Computed values

ZnSb2 (P21/c) was studied in r2SCAN meta-GGA, where its volume of the conventional unit cell (Z = 8) equals 744.7 Å³.

Within DFT (PBEsol), cubic lead zirconium oxide (Pm-3m) is found to have a volume of the conventional unit cell (5 atoms) of 70.99 Å³ and a volume per atom of 14.20 Å³.

Within DFT (PBE), CoNiAl2 (P4/mmm) is found to have a volume of the conventional unit cell (Z = 1) of 47.54 Å³ and a volume per atom of 11.89 Å³.

KO<sub>3</sub>Cl phase II (R3m) was studied in r2SCAN meta-GGA, where its volume of the conventional unit cell (hexagonal axes, 15 atoms) equals 238.7 Å³ and its volume per atom equals 15.91 Å³.

CaCuAs (P6<sub>3</sub>/mmc) was studied in DFT-LDA, where its volume of the conventional unit cell equals 112.0 Å³ and its number of formula units Z equals 2.

arsenic(III) selenide (C2/m) was studied in DFT-LDA, where its volume of the conventional unit cell (Z = 4) equals 444.0 Å³ and its volume per atom equals 22.20 Å³.

Within r²SCAN+SOC, Y<sub>2</sub>AuAg (Fm-3m) is found to have a volume of the conventional unit cell (16 atoms) of 371.8 Å³ and a volume per atom of 23.24 Å³.

TlAc<sub>2</sub>AgS<sub>4</sub> (Cmcm) was studied in r²SCAN+rVV10, where its volume of the conventional unit cell equals 918.1 Å³ and its number of atoms in the cell equals 32.

Within r2SCAN meta-GGA, Tl<sub>2</sub>IrS<sub>2</sub>Cl (P2<sub>1</sub>/m) is found to have a volume of the conventional unit cell (12 atoms) of 286.3 Å³.

SrMgBi<sub>4</sub>O<sub>8</sub> (Cm) was studied in HSE06+D3, where its volume of the conventional unit cell (28 atoms) equals 478.2 Å³ and its volume per atom equals 17.08 Å³.

Within Stillinger-Weber (force field), CdHg<sub>4</sub>SSe<sub>4</sub> (I-4m2) is found to have a volume of the conventional unit cell of 548.3 Å³ and a number of atoms in the cell of 20.

Within MACE-MPA-0 (machine-learned potential), zirconium germanate (Cmmm) is found to have a volume of the conventional unit cell (12 atoms) of 138.4 Å³.

NiWSe4 (P2/c) was studied in r2SCAN meta-GGA, where its volume of the conventional unit cell equals 230.8 Å³ and its number of formula units Z equals 2.

BaAg<sub>2</sub>SiSe<sub>2</sub>S<sub>2</sub> (Fmm2) was studied in r²SCAN+D3(BJ), where its volume of the conventional unit cell (32 atoms) equals 770.5 Å³.

marcasite-type RuP2 (Pnnm) was studied in PET-MAD-S 1.6+D3(BJ) (machine-learned potential), where its volume of the conventional unit cell (6 atoms) equals 86.03 Å³ and its volume per atom equals 14.34 Å³.

NbMnP (Pnma) was studied in SevenNet-0 (machine-learned potential), where its volume of the conventional unit cell (12 atoms) equals 158.8 Å³.

rock salt scandium mononitride was studied in DFT (PBEsol), where its volume of the conventional unit cell equals 89.46 Å³ and its number of formula units Z equals 4.

antifluorite disodium sulfide was studied in r2SCAN meta-GGA, where its volume of the conventional unit cell equals 275.9 Å³ and its number of formula units Z equals 4.

Within DFT (PBEsol), InLiO (P-42m) is found to have a volume of the conventional unit cell of 196.2 Å³ and a number of atoms in the cell of 12.

Ge2S3Te (P3m1) was studied in rVV10, where its volume of the conventional unit cell equals 136.7 Å³ and its number of formula units Z equals 1.

SrMgO<sub>2</sub> (P3<sub>1</sub>21) was studied in HSEsol, where its volume of the conventional unit cell (Z = 3) equals 178.8 Å³.

Within DFT (PBEsol), spinel mercury indium sulfide is found to have a volume of the conventional unit cell (Z = 8) of 1286 Å³.

Within r2SCAN meta-GGA, RbK4CuSb2 (R-3m) is found to have a volume of the conventional unit cell (hexagonal axes) of 874.1 Å³ and a number of atoms in the cell of 24.

Within r²SCAN+rVV10, Sr2AuIn3 (Cm) is found to have a volume of the conventional unit cell (Z = 2) of 331.2 Å³ and a volume per atom of 27.60 Å³.

Within PET-MAD-S 1.6 (machine-learned potential), Au3 Cs3 I3 K1 Rb2 (Cm) is found to have a volume of the conventional unit cell of 1151 Å³ and a number of atoms in the cell of 24.

Within r²SCAN+rVV10, Cs2CdO2 (C2/m) is found to have a volume of the conventional unit cell of 524.6 Å³ and a number of atoms in the cell of 20.

Zr8Pd3Au (P4/mmm) was studied in r2SCAN meta-GGA, where its volume of the conventional unit cell (Z = 1) equals 243.6 Å³ and its volume per atom equals 20.30 Å³.

Within r2SCAN meta-GGA, Ca<sub>4</sub>Mg<sub>5</sub>Sc (P4/mmm) is found to have a volume of the conventional unit cell (Z = 1) of 295.0 Å³.

MgZn<sub>2</sub>S<sub>3</sub> (P3m1) was studied in MACE-MPA-0+D3(BJ) (machine-learned potential), where its volume of the conventional unit cell equals 245.6 Å³ and its number of formula units Z equals 2.

Within DFT-LDA, Na<sub>2</sub>CdSiSe<sub>4</sub> (I-42m) is found to have a volume of the conventional unit cell of 354.1 Å³ and a number of formula units Z of 2.

Within HISS, V2Pt (Fmmm) is found to have a volume of the conventional unit cell of 163.7 Å³ and a number of formula units Z of 4.

Within revTPSS, diamond (carbon) is found to have a volume of the conventional unit cell of 45.21 Å³ and a number of atoms in the cell of 8.